Formula; Space group; Case; Theory; Remark; Result
AlCdAsS; R3m; -; r2SCAN+rVV10; -; magnetization M 0.00 μB per atom
In4HgP4S; R3m; -; hybrid DFT (HSE06); -; "computed minimum direct energy gap 1.17 eV; computed E_gap with SO coupling 1.13 eV; computed lowest direct energy gap with spin–orbit effects 1.13 eV"
AlAs(110) (F-43m) covered by Mg3P2(110) (Ia-3); -; -; r2SCAN+rVV10; -; "ideal work of separation (W_sep) 0.89 J/m²; shortest interatomic distance across the interface 2.36 angstrom; interface dipole -1.05 eV"
NbSr2N3; C2/c; electrons in the conduction band; HSE06+SOC; -; "peak thermoelectric power factor per relaxation time at room temperature 19 ×10¹⁰ W/(m K² s); peak thermoelectric power factor per relaxation time at 600 K 27 ×10¹⁰ W/(m K² s); peak thermoelectric power factor per relaxation time at 900 K 34 ×10¹⁰ W/(m K² s)"
ZrBi2; Pnnm; -; r2SCAN+rVV10; -; "partial DOS of Zr 4d states at EF per eV and Zr atom 0.32; partial DOS of Bi 6s states at EF per eV and Bi atom 0.011; partial DOS of Bi 6p states at EF per eV and Bi atom 0.14"
SnCdNa2; P63/mmc; -; r2SCAN+SOC; The undoped crystal's own electrons and holes change the coefficient by 10 μV/K or more up to 10²⁰ per cm³ at 300 K, up to 10²⁰ at 600 K and up to 10²⁰ at 900 K, and the second set's often at heavier doping and lower temperature too. Those values, of which some even have their sign reversed, hang on the overlap, and on giving electrons and holes the same relaxation time. r2SCAN can close a real gap; "intrinsic σ/τ at room temperature 19 ×10¹⁸ per Ω m s; intrinsic σ/τ at 600 K 21 ×10¹⁸ per Ω m s; intrinsic σ/τ at 900 K 24 ×10¹⁸ per Ω m s"
PtCaTeO6; P312; -; DFT (r2SCAN); -; "√⟨u_c²⟩ of Ca at 298 K 0.075 angstrom; Ca RMS displacement ⊥ c at 298 K 0.082 angstrom; √⟨u_c²⟩ of Pt at 298 K 0.070 angstrom; Pt RMS displacement ⊥ c at 298 K 0.053 angstrom; √⟨u_c²⟩ of Te at 298 K 0.072 angstrom; Te RMS displacement ⊥ c at 298 K 0.054 angstrom"
C12H28N12O2; P-1; -; r2SCAN+rVV10 shifted to the HSE06 gap; -; "threshold energy for direct absorption of 1 per micrometer 4.01 eV; computed absorption onset energy minus bandgap 0.44 eV; threshold energy for direct absorption of 10 per micrometer 4.06 eV; direct absorption coefficient at 589 nm 0.00 per μm; ideal solar conversion efficiency of a 0.5 micron thick PV cell without phonon-assisted absorption 0.0 %"
GaCo2Hf2; Immm; -; DFT (r2SCAN); -; "magnitude of CQ(Co) 25.7 MHz; highest-frequency Co NQR line 5.28 MHz; electric field gradient (EFG) Vzz at gallium nuclei 8.41 ×10²¹ V/m²; quadrupole asymmetry parameter for gallium 0.78; magnitude of CQ(Ga) 34.8 MHz; highest-frequency Ga NQR line 19.1 MHz"
TbGdCs2Te4; P-3m1; -; r2SCAN+rVV10; -; "electron DOS mass mde 1.0 mₑ; Nc at room temperature 2.5e+19 cm^-3; energy separation to the next conduction band of the same spin 0.01 eV; effective mass of holes 0.67 mₑ; hole density-of-states effective mass 1.9 mₑ; NV (300 K) 6.5e+19 cm^-3"
Sn6Rh7Hf4; Im-3m; -; DFT (r2SCAN); -; "unscreened intraband plasma energy 1.73 eV; position of the lowest plasmon resonance 16.41 eV; absorptance averaged over the solar spectrum in the opaque limit 46 %; luminous transmittance T_lum for a 10 nm thin film 17 %; mean imaginary dielectric constant ε₂ due to interband transitions at wavelengths of 800 to 2500 nm 26"
NbHfWO6; P312; -; PBEsol+DMFT; -; "largest local d moment surviving at long times in the paramagnet 0.574 μ_B; max. instantaneous d moment 1.604 μ_B; mass enhancement factor 1.244"
Ba2PtCmO6; Fm-3m; -; DFT (r2SCAN); -; "DFT+SOC formation energy -2.444 eV/atom; DOS(EF) (with SOC) 0.84 per eV per atom"
NbTi2S6; C2/m; -; r2SCAN+rVV10; -; "average QTAIM charge of Ti 1.82 e; average QTAIM charge of Nb 1.93 e; average QTAIM charge of S -0.93 e"
Co5Mg2SiB2; P4/mbm; -; DFT (r2SCAN); -; "partial DOS of Co 3d states at EF per eV and Co atom 0.33; partial DOS of Si 3p states at EF per eV and Si atom 0.072; partial DOS of B 2p states at EF per eV and B atom 0.071"
HfZrNi2Cu2Al2; P-4m2; -; DFT (r2SCAN); -; "absorption cross section per particle volume (C_abs/V) for a small sphere immersed in water, 400 to 700 nm 14 μm²/μm³; absorption cross section per particle volume (C_abs/V) for a small sphere immersed in water, 700 to 1350 nm 5.8 μm²/μm³"
FeB2; P63/mmc; -; DFT (r2SCAN); -; worst-axis resistivity scaling figure of merit ρ0 × λ 31.6 ×10⁻¹⁶ Ω m²
CdAs2O6(10-10) (P-31m) covered by CdTe(110) (F-43m), coincidence cell 3; -; -; r2SCAN+rVV10; -; "ideal work of separation (W_sep) 0.435 J/m²; shortest interatomic distance across the interface 1.93 angstrom; interface dipole -1.52 eV"
Al3Ni2La; P6/mmm; Sr(La) center, 1/9 substitution; TM; -; density of states N(E) averaged over approximately EF ± 0.4 eV 0.658 states/eV per atom
a-Si29.4Al3.1Sr2.1O65.5; -; -; r2SCAN+rVV10; a learned potential made the glass; "harmonic specific heat at 100 K 0.256 J/g·K; harmonic specific heat at 150 K 0.399 J/g·K; harmonic specific heat at 200 K 0.518 J/g·K; harmonic specific heat at 250 K 0.619 J/g·K; harmonic specific heat at room temperature 0.703 J/g·K; harmonic specific heat at 400 K 0.831 J/g·K"
Zr2Ir3In2; R-3m; -; DFT (r2SCAN); -; min. optical phonon freq. at Γ (imag. as negative) 72.61 cm-1
GaAlNi3Ti; Pmm2; -; DFT (LDA); -; density of states N(E) averaged over approximately EF ± 0.2 eV 0.757 states/eV per atom
Co2LaAs2; P4/nmm; -; DFT (r2SCAN); -; "La 5d PDOS per atom integrated over occupied states 2.3; La 4f PDOS per atom integrated over occupied states 0.2; normalized first moment of the occupied La 4f projected density of states about EF -1.75 eV; Co 3d PDOS per atom integrated over occupied states 8.0; normalized first moment of the occupied Co 3d projected density of states about EF -1.62 eV; As 4s PDOS per atom integrated over occupied states 1.5"
K2BeO2; P21/c; -; r2SCAN shifted to the HSE06 gap; -; "refractive index n (λ → ∞) 1.60; electronic dielectric constant 2.56; optical constant n at 589 nm 1.62; Δn(λ → ∞) 0.013; Δn(589 nm) 0.015; Abbe number 46"